Computed values

Calculations on CrRh12Zn3 in P4/mmm with r2SCAN yield an E_hull of 62 meV/atom, a cohesion energy of 4.71 eV per atom, a total DOS at the Fermi energy of 0.99 per eV per atom, a γ_band of 37.3 mJ/(mol K²) and a mass density of 11.31 g cm⁻³.
With PBEsol+DMFT, we obtain for Sc2Co3Si in P63/mmc a Sommerfeld parameter γ of 15.762 mJ/(mol K²).